Calculated properties

With rSCAN, we obtain for Co2AlGe2 in P-3m1 a unit-cell volume of 66.20 Å³ and a number of atoms in the cell of 5.
Calculations on titanium trichloride (TiCl3) in No. 167 with rev-vdW-DF2 yield a unit-cell volume (hexagonal axes, Z = 6) of 521.8 Å³ and a volume per atom of 21.74 Å³.